Calculated properties

Formula	Space group	System	Theory	Remark	Result
KCaF3	Pnma	-	r2SCAN meta-GGA	-	formation energy -3.73 eV per atom
CsGaCr2O8	P-3m1	-	r2SCAN meta-GGA	-	electron effective mass m* 6.20 mₑ
tetragonal ordered Sr0.5Ca0.5MgCu2	P4/mmm	superlattice, 1/1 stacking	DFT (PBEsol)	-	V/N 19.1 Å³/atom
rhombohedral LaRbSeS	R3m	-	r²SCAN+rVV10	-	one-dimensional rms displacement of Rb atoms at 0 K 0.052 Å; one-dimensional rms displacement of La atoms at 0 K 0.037 Å; one-dimensional rms displacement of Se atoms at 0 K 0.045 Å; one-dimensional rms displacement of S atoms at 0 K 0.055 Å
Dy3O4F	R-3m	(0001) surface	r2SCAN meta-GGA	4f levels left out	surface ionization potential 6.53 eV
orthorhombic ordered Mg0.5Cd0.5S(010) surface	Pna21	8.1 Å thick film	TPSS	-	calculated lowest direct bandgap 2.824 eV
Pb(001)/polar orthorhombic hafnia-structured HfO2(210)	-	-	r²SCAN+rVV10	-	metal–substrate distance 2.13 Å
tetragonal MgSm2Ge2	P4/mbm	-	r²SCAN, for the best-conducting or the mean polarisation	above a zero of ε1 at 0.66 eV that is too damped to count	lowest plasmon energy for the electric field along the most conductive direction or averaged over directions 14.35 eV
tetragonal Ru4La2Ge3P	P4mm	-	r2SCAN meta-GGA	-	N(EF) 0.39 per eV per atom
Cu3O2	R-3m	-	MACE-MPA-0 (machine-learned potential)	-	B0 32 GPa
Ba8NiAu3	C222	-	r2SCAN meta-GGA	-	Fermi-level DOS including spin-orbit effects 0.74 per eV per atom
cubic Ir7Ca4As6	Im-3m	-	r2SCAN meta-GGA	-	Ca-3d N(EF) per eV per Ca atom 0.21; Ir-5d N(EF) per eV per Ir atom 0.64; As-4s N(EF) per eV per As atom 0.077; As-4p N(EF) per eV per As atom 0.23
tetragonal Ni3Nd4O8	I4/mmm	-	r²SCAN+U	-	electron effective mass mn* (density of states) 2.3 mₑ; effective density of states in the conduction band at 300 K 8.5e+19 per cm³; CB1–CB2 separation within the CBM spin channel 0.01 eV; effective hole mass 8.9 mₑ; valence-band density-of-states effective mass 7.6 mₑ; VB effective density of states at 300 K 5.2e+20 per cm³
BaPd(SO4)2	C2/m	Ba vacancy, in the growth that favours it most	r²SCAN with HSE06 band edges	further charges may be stable	defect formation energy of the -1 charge state for EF at the valence band edge 2.53 eV; defect formation energy of the -2 charge state for EF at the valence band edge 4.77 eV
Ag3NbS3Te	R3m	-	r2SCAN meta-GGA	-	V/N 28.5 Å³/atom
tetragonal Al5CoTi	P4/mmm	-	optB88-vdW	-	mean density of states in a window of roughly ±0.4 eV centred on EF 0.418 states/eV per atom